We ran PBEsol on In1 Ni1 Sb1 in No. 216 and found that its cell volume is 236.7 Å³ and its number of atoms in the cell is 12.
When Ba2 O6 Pa1 Y1 in No. 225 is calculated with PBEsol, the volume of the conventional unit cell (40 atoms) is 668.1 Å³.
When Ag1 Bi4 Cu2 in No. 166 is calculated with r²SCAN, the unit cell volume (hexagonal axes) is 517.3 Å³, the number of atoms in the cell is 21 and the volume per atom is 24.64 Å³.
We ran SG4 on Ta4 Zr1 in No. 87 and found that its unit cell volume (Z = 2) is 185.9 Å³.
When Ir1 Sc5 in No. 12 is calculated with HSE06, the unit-cell volume is 267.8 Å³ and the number of formula units Z is 2.
When K2TiF6 in P-3m1 is calculated with PBEsol, the volume of the unit cell (9 atoms) is 131.1 Å³.
We ran PBE on ordered Sc₀.₇₅In₀.₂₅N in No. 69 and found that its volume of the unit cell (64 atoms) is 763.3 Å³.
We ran PET-MAD-S 1.6+D3(BJ) (machine-learned potential) on As1 Cd1 Sb1 Sn1 in No. 9 and found that its cell volume (Z = 4) is 494.6 Å³.
We ran SevenNet-0+D3(BJ) (machine-learned potential) on Ga1 In1 Lu1 N5 Sc2 in No. 44 and found that its unit cell volume (20 atoms) is 231.4 Å³ and its volume per atom is 11.57 Å³.
When Hf2 Ir1 Pd1 in No. 63 is calculated with r²SCAN, the unit cell volume is 292.7 Å³, the number of atoms in the cell is 16 and the volume per atom is 18.29 Å³.
We ran PET-OMAD-S (machine-learned potential) on C2 Nb2 Zr1 in No. 71 and found that its conventional cell volume (10 atoms) is 137.6 Å³.
We ran PBE on Al2 In1 N6 Sc3 in No. 8 and found that its volume of the conventional unit cell is 318.6 Å³, its number of formula units Z is 2 and its volume per atom is 13.28 Å³.
When Se1 Te1 Zn2 in No. 8 is calculated with LDA, the unit cell volume is 196.5 Å³ and the number of formula units Z is 2.
We ran PBEsol on ordered Sn₀.₁Si₀.₄Ge₀.₅ in No. 160 and found that its unit cell volume (hexagonal axes, 30 atoms) is 677.0 Å³.
We ran HSE06 on Ag6 Au2 Cu1 Sn3 in No. 12 and found that its unit cell volume (Z = 2) is 445.9 Å³.
We ran EAM (force field) on Au4Al3 in I4/mmm (remark: doubtful: it relaxed to a cell whose proportions differ from the given one's by over 8%) and found that its cell volume V is 244.6 Å³, its number of atoms in the cell is 14 and its volume per atom is 17.47 Å³.